| formula | symmetry | method | result |
|---|---|---|---|
| Li2InIO6 | R3 | GGA-PBE | ρ 5.28 g/cm^3; energy above the lowest-energy combination of other phases 33 meV/atom; energy of cohesion 3.73 eV/atom |
| Ti2CO | R-3m | r²SCAN | DOS within ~0.2 eV of E$_{F}$ 0.412 states/eV per atom; average Fermi velocity 4.721 10⁵ m/s; shear modulus (VRH average) 145.8 GPa; Young's modulus (Voigt–Reuss–Hill average) 363.3 GPa; C11 438.8 GPa; C12 145.5 GPa |